DFT results

Zn4NiSe5 (P1)
functional: r²SCAN
elastic stiffness constant C11: 98.8 GPa
elastic stiffness constant C12: 48.7 GPa
elastic stiffness constant C13: 44.8 GPa
elastic stiffness constant C22: 102 GPa
elastic stiffness constant C23: 46.4 GPa
elastic stiffness constant C33: 99.1 GPa

monoclinic silicon monoarsenide (C2/m), C-for-As substitution, site 4i at 0.33 0 0.33
functional: r²SCAN+rVV10 with HSE06 band edges
zero-phonon line energy E_ZPL for capture of an electron by the defect with charge 0: 1.14 eV
lattice relaxation energy for electron capture by the 0 charge state: 0.12 eV
average phonon energy ⟨ħω⟩ for electron trapping at a defect of charge 0: 48 meV
lower bound on the electron–phonon coupling strength (Huang–Rhys S) for electron capture at defect charge 0: 2.5
classical ΔEb for nonradiative electron capture at charge 0: 2.18 eV
luminescence band maximum for radiative capture of an electron by the defect with charge 0: 1.02 eV

Y3Ge2Se (Immm)
functional: r²SCAN
minimum Y–Ge interatomic distance: 2.90 Å
minimum Y–Se interatomic distance: 2.92 Å

HfZrTi2P2 (I4mm)
functional: r²SCAN
plasma energy: 3.72 eV
root-mean-square Fermi velocity: 4.60 ×10⁵ m/s
electrical resistivity times electron MFP: 17.2 ×10⁻¹⁶ Ω m²
smallest intraband plasma frequency: 2.10 eV
Drude plasma energy (maximum over directions): 4.31 eV
resistivity–mean free path product along the best axis: 12.9 ×10⁻¹⁶ Ω m²

K2Nb3O5Cl7 (C2/c)
functional: r²SCAN
energy separation between the two highest valence bands: 0.00 eV

FeAl8(AsO4)9 (C2)
functional: r²SCAN+U
density: 3.38 g/cm³
E_compound − E_competing phases: 4 meV atom⁻¹

SbSeS5 (P1)
functional: r²SCAN + spin-orbit coupling
undoped electrical conductivity over relaxation time along the best-conducting direction at 900 K: 0.00027 ×10¹⁸ per Ω m s
σ/τ (no doping, second principal direction, T = 900 K): 0.00019 ×10¹⁸ per Ω m s
undoped σ/τ along the least conducting axis at 900 K: 7.7e-05 ×10¹⁸ per Ω m s

Gd2Hf2O5S2 (I4/mmm)
functional: r²SCAN
modulus of the Gd atomic spin moment with SO coupling: 6.90 Bohr magnetons

BiAuOS (C2/m)
functional: HSE06
calculated min. direct gap: 0.82 eV
calculated Eg (with SOC): 0.00 eV

CaMgNiH4 (P213), electrons
functional: r²SCAN + spin-orbit coupling
Seebeck coefficient at 900 K and a carrier concentration of 1e+18 cm⁻³: -842 uV/K
Seebeck coefficient at 900 K and a carrier concentration of 1e+19 cm⁻³: -643 uV/K
Seebeck coefficient at 900 K and a carrier concentration of 1e+20 cm⁻³: -445 uV/K
Seebeck coefficient at 900 K and a carrier concentration of 1e+21 cm⁻³: -246 uV/K

FrIrCl6 (R-3m)
functional: r²SCAN+rVV10
real part of the dielectric constant at a wavelength of 633 nm: 1.6
ε″(633 nm): 0.95

CuAu-type InGaAs2(001) slab, terminated by a half layer of Ga, with As beneath, from the bulk band edges
functional: r²SCAN+rVV10
surface ionization energy: 4.88 eV

zinc blende boron nitride, Si-for-N substitution
functional: r²SCAN with HSE06 band edges
remark: further charges may be stable
number of unpaired electrons per defect of charge +1: 2
number of unpaired electrons per defect of charge 0: 1
number of unpaired electrons per defect of charge -1: 0.00

Zr2Cr3Ru (Cmcm)
functional: r²SCAN
mean-field estimate of the ordering temperature: 1820 K
Curie–Weiss temperature: -1480 K
total magnon bandwidth W_mag: 627 meV

K2Pt3US6 (Fmmm)
functional: r²SCAN
m(U): 1.84 Bohr magnetons

hexagonal close-packed nickel
functional: r²SCAN
Ni RMS displacement per axis at 0 K: 0.040 Å

LuScS2Cl2 (Pmm2)
functional: r²SCAN+rVV10
E_exfol: 14.4 meV Å⁻²
E_exfol/atom: 47 meV atom⁻¹
work function difference ΔΦ between the two faces of the monolayer: 0.10 eV
layer thickness z_max − z_min from atomic coordinates: 5.60 Å

Cd2SeS (P-4m2)
functional: HSE06 + spin-orbit coupling
a-axis electrical conductivity per relaxation time σ/τ of the undoped material at 900 K: 0.00015 ×10¹⁸ per Ω m s
relaxation-time-normalized electrical conductivity of the undoped crystal parallel to the c axis at 900 K: 0.00015 ×10¹⁸ per Ω m s

UHTeI (R3m)
functional: r²SCAN+rVV10
Vzz(H): -0.44 ×10²¹ V/m²
EFG asymmetry parameter η at the H site: 0.00
unsigned quadrupole coupling constant (QCC) of H: 0.030 MHz
frequency of the uppermost H NQR line: 0.023 MHz
Vzz(Te): -6.32 ×10²¹ V/m²
EFG asymmetry parameter η at the Te site: 0.00

Sr3PdSn3Bi2 (P-62m)
functional: r²SCAN+rVV10
electron occupation of the 6s subshell per bismuth atom: 1.8
band center ε_6s − EF of occupied Bi states: -11.06 eV
electron occupation of the 6p subshell per bismuth atom: 4.1
band center ε_6p − EF of occupied Bi states: -2.41 eV

AgNb2F12 (P-1)
functional: r²SCAN+rVV10
Vzz(Ag): -22.5 ×10²¹ V/m²
EFG asymmetry parameter η at the Ag site: 0.10
Vzz(Nb): -5.99 ×10²¹ V/m²
EFG asymmetry parameter η at the Nb site: 0.33
unsigned quadrupole coupling constant (QCC) of Nb: 46.4 MHz
frequency of the uppermost Nb NQR line: 7.66 MHz

Li2NbI6 (R-3)
functional: r²SCAN+rVV10 shifted to the HSE06 gap
calculated absorption onset relative to the band gap: 0.09 eV
direct absorption onset at α = 10 μm⁻¹: 1.25 eV
direct absorption coefficient at 589 nm: 3.9 per μm
ideal solar cell efficiency for a 0.5 μm thick absorber with direct absorption only: 27.6 %

HfV2SiC4 (P3m1), at 16 GPa
functional: TPSS
calculated bandgap energy: 0.00 eV

Ag2Te17 (C2)
functional: r²SCAN+rVV10
bulk modulus K: 26 GPa